First-principles data

We ran PET-OMat-S (machine-learned potential) on hexagonal LaI [P63/mmc] and found that its volume of the unit cell (4 atoms) is 133.0 Å³.

When Ca3Zn3Te2O12 garnet is calculated with r²SCAN+rVV10, the volume of the unit cell (Z = 8) is 1966 Å³.

We ran r2SCAN on AuGaSiO5 [P1] and found that its volume of the unit cell is 1080 Å³ and its number of atoms in the cell is 80.

When Ti2AlC MAX phase [P63/mmc] is calculated with r2SCAN, the volume of the unit cell (Z = 2) is 110.9 Å³.

When rhombohedral Y2Zn17 [R-3m] is calculated with r2SCAN, the volume of the unit cell (hexagonal axes) is 880.6 Å³, the number of atoms in the cell is 57 and the volume per atom is 15.45 Å³.

When Ni3Ga [I4/mmm] is calculated with PBEsol, the volume of the unit cell is 88.53 Å³ and the number of atoms in the cell is 8.

When rhombohedral CsErS2 [R-3m] is calculated with r2SCAN, the volume of the unit cell (hexagonal axes, Z = 3) is 344.5 Å³ and the volume per atom is 28.71 Å³.

We ran PBEsol on beta-Ge3N4 and found that its volume of the unit cell (Z = 2) is 173.0 Å³ and its volume per atom is 12.36 Å³.

We ran r2SCAN on Pd2Cu [I4/mmm] and found that its volume of the unit cell (Z = 2) is 82.92 Å³.

When orthorhombic Ti12Zn3Sb [Pmmm] is calculated with r2SCAN, the volume of the unit cell is 264.2 Å³ and the number of formula units Z is 1.

When hexagonal VN [P63/mmc] is calculated with WC, the volume of the unit cell is 34.10 Å³ and the number of atoms in the cell is 4.

We ran PET-MAD-S 1.6+D3(BJ) (machine-learned potential) on triclinic Nb2O5 [P-1] (remark: doubtful: a label or description may not fit the structure that was computed) and found that its volume of the unit cell is 94.76 Å³, its number of atoms in the cell is 7 and its volume per atom is 13.54 Å³.

We ran r²SCAN+D3(BJ)-ATM on MgSiO3 [R32] and found that its volume of the unit cell (hexagonal axes, Z = 6) is 257.5 Å³.

We ran r²SCAN+rVV10 on monoclinic Hf4C3 [C2/m] and found that its volume of the unit cell is 198.1 Å³ and its number of formula units Z is 2.

When Mg3Cu4Ge4 [Immm] is calculated with r2SCAN, the volume of the unit cell (Z = 2) is 351.1 Å³ and the volume per atom is 15.96 Å³.

When orthorhombic Au3CuSn4 [Pmma] is calculated with PBEsol, the volume of the unit cell (Z = 2) is 344.6 Å³ and the volume per atom is 21.54 Å³.

When rhombohedral ZnSe [R3m] is calculated with PET-MAD-S 1.6 (machine-learned potential), the volume of the unit cell (hexagonal axes) is 819.2 Å³, the number of atoms in the cell is 36 and the volume per atom is 22.76 Å³.

We ran HISS on tetragonal PdCuAsO [P4/nmm] and found that its volume of the unit cell is 136.4 Å³ and its number of formula units Z is 2.

When triclinic Na3VNF5 [P1] is calculated with r²SCAN+U, the volume of the unit cell is 268.2 Å³ and the number of atoms in the cell is 20.

We ran SevenNet-0 (machine-learned potential) on tetragonal SrAl2 [P4/nmm] and found that its volume of the unit cell is 160.0 Å³ and its number of formula units Z is 2.

When tetragonal Li3RuH7 [P42/mnm] is calculated with r2SCAN, the volume of the unit cell is 347.2 Å³, the number of formula units Z is 4 and the volume per atom is 7.890 Å³.

We ran r2SCAN on Ba3MnO4 [R-3c] and found that its volume of the unit cell (hexagonal axes, 48 atoms) is 905.9 Å³ and its volume per atom is 18.87 Å³.

When orthorhombic CsSe4 [Pbcm] is calculated with r²SCAN+rVV10, the volume of the unit cell is 2628 Å³ and the number of atoms in the cell is 80.

We ran r²SCAN+rVV10 on trigonal Ba3Ti2SnO9 [P-3m1] and found that its volume of the unit cell (15 atoms) is 195.9 Å³.